Calculated properties

According to LDA, Pb4SSeTe2 in C2 has a unit-cell volume of 933.5 Å³ and a number of formula units Z of 4.
According to PET-OMat-S (machine-learned potential), Hg9Co2K in No. 191 has a unit cell volume of 300.6 Å³ and a number of formula units Z of 1.
According to r²SCAN+D4, AgBa2TlI6 in R3 has a volume of the unit cell (hexagonal axes, Z = 3) of 1383 Å³.
At the SevenNet-l3i5 (machine-learned potential) level, tetra-auricupride (CuAu) shows a unit cell volume (2 atoms) of 30.02 Å³.
According to PBEsol, LiAg2Sb in I4/mmm has a cell volume (8 atoms) of 144.6 Å³.
According to rVV10, TiHf2Se4S2 in No. 12 has a cell volume of 428.5 Å³ and a number of atoms in the cell of 18.
According to r²SCAN, Nb2ScLaSi2 in No. 46 has a unit cell volume of 1013 Å³, a number of formula units Z of 8 and a volume per atom of 21.11 Å³.
At the PET-OMat-S (machine-learned potential) level, Ni5Te8 in No. 12 shows a cell volume of 559.4 Å³, a number of formula units Z of 2 and a volume per atom of 21.52 Å³.
At the PBEsol level, hexagonal niobium disilicide shows a unit cell volume of 129.6 Å³ and a number of atoms in the cell of 9.
At the r²SCAN+rVV10 level, PtZn2Al in Pmmn shows a unit cell volume of 112.5 Å³ and a number of atoms in the cell of 8.
At the r²SCAN+D3(BJ) level, Y4CS3 in I4/mmm shows a volume of the unit cell (Z = 2) of 318.3 Å³.
At the PBE level, CsCl-type PdCa in No. 221 shows a conventional cell volume of 44.26 Å³, a number of atoms in the cell of 2 and a volume per atom of 22.13 Å³.
According to r²SCAN, BWO in No. 41 has a unit-cell volume of 502.6 Å³, a number of atoms in the cell of 36 and a volume per atom of 13.96 Å³.
According to HSE06, Ga4SeS3 in No. 164 has a volume of the conventional unit cell (16 atoms) of 414.2 Å³.
At the LDA level, TaWCrC in P-3m1 shows a unit-cell volume of 100.5 Å³ and a number of atoms in the cell of 8.
According to r²SCAN, CuMoTi4 in No. 123 has a unit cell volume (Z = 1) of 94.32 Å³.
At the r²SCAN level, CoKRb2F6 in No. 225 shows a volume of the conventional unit cell of 651.2 Å³, a number of formula units Z of 4 and a volume per atom of 16.28 Å³.
According to PET-MAD-S 1.6+D3(BJ) (machine-learned potential), LiClF6 in No. 148 has a unit cell volume (hexagonal axes) of 306.6 Å³ and a number of atoms in the cell of 24.
According to r²SCAN+rVV10, C4H8N2O6U in No. 15 has a volume of the unit cell (84 atoms) of 814.0 Å³.
According to PBEsol, IrMnHf2 in No. 123 has a unit cell volume (Z = 1) of 64.12 Å³.
At the PET-OMat-S (machine-learned potential) level, Gd2In in P63/mmc shows a unit cell volume of 174.3 Å³ and a number of atoms in the cell of 6.
At the HSE06 level, Y4Fe4BC3 in I4mm shows a unit-cell volume (24 atoms) of 367.1 Å³.
According to r²SCAN+D3(BJ), distrontium stannate in No. 64 has a conventional cell volume of 412.0 Å³ and a number of atoms in the cell of 28.
According to r²SCAN, AlMg2Hg3Y3La3 in No. 44 has a volume of the conventional unit cell of 671.8 Å³, a number of atoms in the cell of 24 and a volume per atom of 27.99 Å³.